Ce2HLiO3 (space group Immm) | BEEF-vdW (remark: other calculations of this phase find no net moment) | magnetic moment 1.84 μB/formula unit
Ag3Al3Co2 (space group P4/mmm) | PBEsol+SOC (remark: another spin order may be lower) | magnetic moment 0.87 μB/formula unit
Ca9H16O18 (space group C2/m) | DFT-r2SCAN | magnetic moment 0.00 μB/formula unit
Fe4Ir2GaSi (space group P-4m2) | DFT-HSE06 | magnetic moment 12.87 μB/formula unit
Ga2N4Zn3 (space group P63/mmc) | DFT-r2SCAN | magnetic moment 0.00 μB/formula unit
Cs2LiSe6Y3 (space group P321) | r2SCAN+rVV10 | magnetic moment 0.00 μB/formula unit
Mo2NRe2 (space group R-3m) | r2SCAN+rVV10 | magnetic moment 0.00 μB/formula unit
AlBr2Cl2Ga (space group Fmm2) | r2SCAN+D4 | magnetic moment 0.00 μB/formula unit
AsGa4P3 (space group P-43m) | r2SCAN+rVV10 | magnetic moment 0.00 μB/formula unit
CaPdPb (space group P-62m) | DFT-PBE | magnetic moment 0.00 μB/formula unit
Ba2F8PuTl (space group I-4m2) | r2SCAN+U | magnetic moment 5.00 μB/formula unit
HMn2O6Y (space group Cm) | r2SCAN+rVV10 | magnetic moment 0.00 μB/formula unit
inverse Heusler CoFe2Si (space group F-43m) | DFT (LDA) | magnetic moment 4.69 μB/formula unit
Co4DyTi4Y (space group Cmmm) | DFT-r2SCAN (remark: another spin order may be lower) | magnetic moment 1.62 μB/formula unit
NaTl3Pa2Te6 (space group C2/m) | r2SCAN+rVV10 | magnetic moment 0.00 μB/formula unit
At3CsEu (space group Cmcm) | r2SCAN+rVV10 | magnetic moment 0.00 μB/formula unit
CaHgPo2 (space group R-3m) | r2SCAN+rVV10 | magnetic moment 0.00 μB/formula unit
MnSb3 (space group Im-3) | DFT-r2SCAN | magnetic moment 0.00 μB/formula unit
MnCo3 (space group Fm-3m) | DFT-r2SCAN | magnetic moment 9.10 μB/formula unit
AlCa2F7 (space group Pnma) | r2SCAN+rVV10 | magnetic moment 0.00 μB/formula unit
Fe5Ru (space group C2/m) | DFT-PBEsol (remark: another spin order may be lower) | magnetic moment 12.03 μB/formula unit
Cu8In4Al4PTe15 (space group P1) | DFT-r2SCAN | magnetic moment 0.00 μB/formula unit
AlGaTm (space group P-6m2) | DFT-r2SCAN (remark: 4f moments left out) | magnetic moment 0.00 μB/formula unit
Fe3MnSi2 (space group P-3m1) | DFT-r2SCAN | magnetic moment 3.1 μB/formula unit
CoFe5GaGe (space group Pmm2) | DFT-r2SCAN | magnetic moment 14.0 μB/formula unit
Co2CuHf (space group P4/mmm) | r2SCAN+SOC | magnetic moment 0.87 μB/formula unit
BCo2Tc (space group Cmcm) | DFT-r2SCAN | magnetic moment 3.47 μB/formula unit
Nb2Se3S (space group P3m1) | DFT (LDA) | magnetic moment 0.00 μB/formula unit
CoFeNiPt (space group Pmmm) | DFT-PBEsol | magnetic moment 5.52 μB/formula unit
Sr3Fe2HfO9 (space group P-3m1) | r2SCAN+U | magnetic moment 8.00 μB/formula unit
AtInNiO6 (space group P42nm) | r2SCAN+U | magnetic moment 0.00 μB/formula unit
RhTc8 (space group I4/mmm) | DFT-r2SCAN | magnetic moment 0.00 μB/formula unit